Calculated properties

formula  symmetry  system  theory  ΔE<sub>f</sub> [eV]
Al<sub>5</sub>Ba<sub>5</sub>P  P-6m2, hexagonal  neutral Ba monovacancy (VBa) (9-fold site), 44-atom cell, μ<sub>i</sub> = μ<sub>i</sub>(pure element)  PET-OMat-S (machine-learned potential)  0.61